When HgScPuO6 (P-31c) is calculated with DFT (r2SCAN), the E above hull is 109 meV/atom, the E_coh is 5.00 eV/atom, the D_calc is 7.84 g/cc and the formation energy E_f calculated with spin–orbit coupling (SOC) is -2.317 eV/atom.
When Ge7Si9 (P1) is calculated with DFT (r2SCAN), the E above hull is 8 meV/atom, the E_coh is 4.31 eV/atom and the D_calc is 3.73 g/cc.
When Ga2TiO5 (P21) is calculated with DFT (r2SCAN), the E above hull is 40 meV/atom, the E_coh is 5.58 eV/atom and the D_calc is 5.02 g/cc.
When Tl3SbSe3 (P213) is calculated with r²SCAN+rVV10, the E above hull is 0.0 meV/atom, the E_coh is 2.99 eV/atom, the D_calc is 7.65 g/cc and the formation energy E_f calculated with spin–orbit coupling (SOC) is -0.365 eV/atom.